First-principles data

Calculations on WK2O4 (C2/m) with DFT (PBEsol) yield a volume of the conventional unit cell (Z = 4) of 510.5 Å³.
With DFT (PBEsol), we obtain for MgSO4 (Pmn21) a volume of the conventional unit cell (12 atoms) of 128.4 Å³.
Calculations on AgInGeSe4 (I-4) with AM05 yield a volume of the conventional unit cell (14 atoms) of 366.8 Å³ and a volume per atom of 26.20 Å³.
Calculations on Zr3BBi (Cmcm) with r2SCAN meta-GGA yield a volume of the conventional unit cell of 405.8 Å³ and a number of formula units Z of 4.